{"compound": "ZnNi(CN)4", "space_group": "P42/mcm", "system": "electrons", "method": "r²SCAN with spin–orbit coupling", "(S²σ/τ)_max at T = 300 K [×10¹⁰ W/(m K² s)]": 8.8, "(S²σ/τ)_max at T = 600 K [×10¹⁰ W/(m K² s)]": 14, "(S²σ/τ)_max at T = 900 K [×10¹⁰ W/(m K² s)]": 14}
{"compound": "La3NiPd2Sn3", "space_group": "P-62m", "method": "r2SCAN meta-GGA", "energy below which phonons contribute half of the electrical resistivity at 77 K [meV]": 11}
{"compound": "N40Si35H25 glass (density 2.062 g/cm³)", "method": "r²SCAN+rVV10", "remark": "a learned potential made the glass; this method failed its lab check; its conductivities tend to be low", "thermal conductivity (Allen-Feldman, 300 K) [W/(m·K)]": 0.715, "thermal diffusivity coefficient at 300 K [mm²/s]": 0.435}
{"compound": "YIrAl", "space_group": "Pbcm", "method": "r2SCAN meta-GGA", "density of states at the Fermi level [per eV per atom]": 0.57}
{"compound": "LiAg", "space_group": "I41/amd", "method": "r2SCAN meta-GGA", "Ag 4d PDOS per atom integrated over occupied states": 9.9, "Ag 4d-band center vs. EF (occupied states) [eV]": -4.91}
{"compound": "Ni2In9", "space_group": "P2/m", "method": "r2SCAN meta-GGA", "mean Ni Bader volume [Å³]": 14.8, "mean In Bader volume [Å³]": 24.6}
{"compound": "Cd(0001) on MgO(001)", "method": "r²SCAN+rVV10 with HSE06 band edges", "n-type Schottky barrier [eV]": 3.59}
{"compound": "TbRh3C", "space_group": "Pm-3m", "method": "r2SCAN meta-GGA", "density of states at the Fermi level [per eV per atom]": 0.10}
{"compound": "BeSiAsP", "space_group": "Cc", "method": "r2SCAN meta-GGA", "m* of holes at 12° from the c-axis [m0]": 0.27, "m*h,b [m0]": 0.46, "hole mass 12° off the bc-plane normal [m0]": 0.69}
{"compound": "NbRu4Ge3", "space_group": "Pmmm", "method": "DFT (PBEsol)", "average volume per atom [Å³/atom]": 14.0}
{"compound": "La5Si", "space_group": "Cmmm", "method": "r²SCAN+D3(BJ)-ATM", "calculated energy gap [eV]": 0.00}
{"compound": "chalcopyrite CuGaS2", "space_group": "I-42d", "system": "at 300 K", "method": "r2SCAN meta-GGA", "heat-carrier mean free path (median) [nm]": 220, "median heat-carrier speed [km/s]": 2.8, "κ-weighted median phonon relaxation time [ps]": 80}
{"compound": "beta-Ga2O3", "system": "interstitial copper (Cu_i)", "method": "r²SCAN with HSE06 band edges", "(2+/3+) level relative to the valence band maximum [eV]": 0.28, "(2+/3+) level's depth below the conduction band minimum [eV]": 3.90, "(+/2+) level relative to the valence band maximum [eV]": 1.28, "(+/2+) level's depth below the conduction band minimum [eV]": 2.90, "donor ionization energy (0/+) [eV]": 0.03}
{"compound": "HfW2ZrSi4", "space_group": "Pm", "method": "DFT (PBEsol)", "minimum optical phonon frequency ω_min at the Γ point (imaginary modes negative) [cm^-1]": 104.7}
{"compound": "BaAgSi", "space_group": "P213", "method": "r2SCAN meta-GGA", "calculated energy gap [eV]": 0.00}
{"compound": "Al5As2Sb3", "space_group": "R3m", "method": "HSE06 hybrid DFT", "formation energy [eV/atom]": -0.38}
{"compound": "IrCo2Cu2Al", "space_group": "Imm2", "method": "HSE06 hybrid DFT", "magnetic moment per atom [Bohr magnetons per atom]": 0.79}
{"compound": "NaBr3", "space_group": "Pnma", "method": "r²SCAN+rVV10 shifted to the HSE06 gap", "na(589 nm)": 2.72, "refractive index along the b axis at 589 nm": 1.66, "index of refraction for c-polarized light (589 nm)": 2.42}
{"compound": "Ti2Pt2GeSi", "space_group": "R3m", "method": "rSCAN", "average volume per atom [Å³/atom]": 17.2}
{"compound": "Cs2Se5", "space_group": "P2_12_12_1", "method": "r²SCAN+rVV10", "conduction-band effective mass along c [m0]": 0.70, "conduction-band effective mass along a [m0]": 1.4, "b-axis electron effective mass [m0]": 3.1}
{"compound": "Co5Al", "space_group": "Cmmm", "method": "r2SCAN meta-GGA", "bulk modulus K [GPa]": 188}
{"compound": "ScNi4Au", "space_group": "F-43m", "system": "uniaxial strain ∥ [111]: +1.2%", "method": "r²SCAN+SOC", "average volume per atom [Å³/atom]": 12.9}
{"compound": "La6Se5S", "space_group": "C2/m", "method": "r²SCAN+rVV10", "formation energy [eV/atom]": -2.30}
{"compound": "HgZn5S4Se2", "space_group": "P3m1", "method": "DFT (PBEsol)", "minimum optical phonon frequency ω_min at the Γ point (imaginary modes negative) [cm^-1]": 25.16}
{"compound": "C13H28N2O13", "space_group": "P1", "method": "r²SCAN+rVV10", "bulk-to-shear modulus ratio": 3.62, "vl [km/s]": 4.33, "vt [km/s]": 1.95, "mean acoustic wave velocity [km/s]": 2.20, "θ_Debye [K]": 330, "κph,min [W/(m·K)]": 1.2}
{"compound": "InCrTe4", "space_group": "C2/m", "method": "r²SCAN+rVV10", "elastic modulus c46 [GPa]": -5.7}
{"compound": "Ag2GaAlTe4", "space_group": "I-4", "method": "r2SCAN meta-GGA", "remark": "signs depend on the cell's orientation", "SHG tensor component d14 [pm/V]": 96.8, "SHG tensor component d31 [pm/V]": -11.7}
{"compound": "Na2Ga2GeO6", "space_group": "C2/m", "system": "substitutional nitrogen on the oxygen site (N_O), 4i position, fractional coordinates 0.25, 0, 0.31", "method": "r²SCAN with HSE06 band edges", "number of unpaired electrons in the +1 charge state": 2, "number of unpaired electrons in the 0 charge state": 1, "number of unpaired electrons in the -1 charge state": 0.00}
{"compound": "ZnNiRuO4", "space_group": "Imma", "system": "start: r²SCAN", "method": "G0W0@r²SCAN", "G0W0/r2SCAN lowest spin-allowed direct bandgap [eV]": 1.15, "spin splitting of the conduction band edge (r2SCAN+G0W0) [eV]": 1.42, "spin splitting ΔE_VBM (G₀W₀/r²SCAN) [eV]": 0.46}
{"compound": "AgMoO3F", "space_group": "P21/m", "method": "r²SCAN shifted to the HSE06 gap", "long-wavelength index of refraction": 2.24, "clamped-ion dielectric permittivity ε(∞)": 5.00, "589 nm refractive index": 2.39, "optical birefringence (λ → ∞)": 0.290, "birefringence at 589 nm": 0.436, "Abbe no.": 8.6}
{"compound": "Ca7Pd4Sn13", "space_group": "P4/m", "method": "r2SCAN meta-GGA", "calculated band gap including spin-orbit coupling [eV]": 0.00}
{"compound": "Lu6UO12", "space_group": "R-3", "system": "temp. 300 K", "method": "r2SCAN meta-GGA", "lattice contribution to the thermal conductivity along a within one grain of size 100 nm [W/(m·K)]": 2.8, "κL ∥ b (within one 100 nm grain) [W/(m·K)]": 2.8, "lattice thermal conductivity κL of an individual 100 nm crystallite along the c axis [W/(m·K)]": 3.8}